| crystal | space group | theory | result |
|---|---|---|---|
| Sc2AgBe | Fm-3m | a learned potential, harmonic, on a structure that the potential relaxed and DFT didn't | ω_upper/ω_lower of the lowest phonon gap (MLIP, 1 if none) 1.18; vibrational zero-point energy calculated with a machine learning force field 35.5 meV atom⁻¹; vibrational contribution to the entropy at T = 298 K (ML potential) 128.8 J/(mol K) |
| NbBS | P-3m1 | r2SCAN+rVV10, harmonic, at constant volume | r2SCAN harmonic phonon heat capacity at 298 K 56.4 J/(mol K) |